DFT results

We ran PET-OMAD-S (machine-learned potential) on Pt2CuAl in P4/mmm and found that its unit-cell volume (Z = 1) is 54.39 Å³ and its volume per atom is 13.60 Å³.
When LiZn2Ge in F-43m is calculated with DFT-r2SCAN, the unit-cell volume is 242.1 Å³ and the number of formula units Z is 4.